Y6Ir5 [Immm] was studied in r2SCAN, where its volume of the unit cell (22 atoms) equals 473.7 Å³. orthorhombic As2IrRb2 [#38] was studied in r2SCAN, where its volume of the unit cell equals 599.4 Å³ and its number of formula units Z equals 4. orthorhombic BaGa2Ru2 [#70] was studied in PBEsol, where its volume of the unit cell (40 atoms) equals 823.2 Å³. Within optB86b-vdW, α-MgNa2Pb is found to have a volume of the unit cell (8 atoms) of 228.2 Å³ and a volume per atom of 28.52 Å³. tetragonal BeLa2N2 [#139] was studied in r2SCAN+rVV10, where its volume of the unit cell equals 162.7 Å³ and its number of atoms in the cell equals 10. Within LDA, Ni3ZnC [Pm-3m] is found to have a volume of the unit cell of 50.11 Å³ and a number of formula units Z of 1. Within LAK, trigonal O2SeYb2 [#164] is found to have a volume of the unit cell of 83.08 Å³, a number of formula units Z of 1 and a volume per atom of 16.62 Å³. Within AM05, hexagonal C2GaZnZr4 [#187] is found to have a volume of the unit cell of 132.9 Å³ and a number of formula units Z of 1. Within PBE+D4, rock-salt InN [Fm-3m] is found to have a volume of the unit cell of 103.0 Å³, a number of formula units Z of 4 and a volume per atom of 12.88 Å³. Within HSE06, tetragonal Ni2TiW5 [#115] is found to have a volume of the unit cell of 116.2 Å³ and a number of formula units Z of 1. Within HISS, YB6 [Pm-3m] is found to have a volume of the unit cell of 67.28 Å³, a number of atoms in the cell of 7 and a volume per atom of 9.611 Å³. Within HSE06, Hf6Al2PN [C2/m] is found to have a volume of the unit cell of 364.6 Å³ and a number of formula units Z of 2.